GGA-PBEsol gives ZnIn2SnN4 (I-4, tetragonal) (+2.25% shear strain between [100] and [001]) an E_strain of 1.981 meV/atom and a shear stress of 1.970 GPa.
PET-MAD-S 1.6 (machine-learned potential) predicts that SnSiO4 (Cc, monoclinic) (+1.5% shear strain between [001] and [010]) has an E_strain of 0.317 meV/atom and a shear stress of 0.353 GPa.
r²SCAN gives In5GaP4Sb2 (C222, orthorhombic) (+1% uniaxial strain along [010], other dimensions held) an E_strain of 0.743 meV/atom and a σ_uniaxial (tensile > 0) of 0.861 GPa.
GGA-PBEsol predicts that Mg3Zn2Se2Te3 (R3m) (+2% biaxial strain in the (10-10) plane) has an E_strain of 5.122 meV/atom and a mean in-plane stress σ∥ (positive = tensile) of 1.428 GPa.
MEAM (force field) gives V4Ni (C2/m, monoclinic) (+3% biaxial strain in the (001) plane) an E_strain of 21.34 meV/atom and a mean in-plane stress σ∥ (positive = tensile) of 8.524 GPa.
PET-MAD-S 1.6 (machine-learned potential) gives HgGa4P4Se (R3m, rhombohedral) (+1.5% biaxial strain in the (0001) plane, other dimensions held) an E_strain of 4.979 meV/atom and a mean in-plane stress σ∥ (positive = tensile) of 2.385 GPa.
MACE-MPA-0 (machine-learned potential) predicts that RhSnTe (P21/c) (+3% biaxial strain in the (010) plane) has an E_strain of 16.94 meV/atom and a mean in-plane stress σ∥ (positive = tensile) of 3.746 GPa.
r²SCAN predicts that Ba4PI4Br (C2/m, monoclinic) (-1.6% biaxial strain in the (100) plane) has an E_strain of 3.273 meV/atom and a mean in-plane stress σ∥ (positive = tensile) of -0.740 GPa.
LDA gives Ge4Si7C (P3m1) (-1.5% biaxial strain in the (0001) plane) an E_strain of 5.581 meV/atom and a mean in-plane stress σ∥ (positive = tensile) of -3.199 GPa.
r²SCAN predicts that Magnéli phase Ti9O17 (+2% biaxial strain in the (010) plane, other dimensions held) (remark: doubtful) has an E_strain of 12.14 meV/atom.
modified Tersoff (force field) predicts that Si (silicon) (Ia-3, cubic) (+3% uniaxial strain along [001], other dimensions held) has an E_strain of 5.830 meV/atom and a σ_uniaxial (tensile > 0) of 3.405 GPa.
r²SCAN gives Zn2Y2Cu2As3P (Cm, monoclinic) (+2% biaxial strain in the (001) plane, other dimensions held) an E_strain of 9.193 meV/atom and a mean in-plane stress σ∥ (positive = tensile) of 3.707 GPa.